First-principles data

Compound & Symmetry & Case & Functional & Lattice thermal conductivity in r2SCAN at 300 K in the best direction [W/(m K)] & Mean lattice thermal conductivity with one isotope of each element at 300 K by the Boltzmann equation in r2SCAN [W/(m K)] & Share of the heat-carrying phonons' scattering that is by four-phonon collisions at 300 K by the Boltzmann equation in r2SCAN [%] & Free path beyond which half of the heat is carried at 300 K by the Boltzmann equation in r2SCAN [nm] & Lattice thermal conductivity along a at 300 K by the Boltzmann equation in r2SCAN [W/(m K)] & Lattice thermal conductivity along b at 300 K by the Boltzmann equation in r2SCAN [W/(m K)] \\
\hline
PbAl2O4 & P21 & temperature: 300 & DFT-r2SCAN & 2.37 & 2.20 & 11.2 & 20.3 & 2.22 & 2.07 \\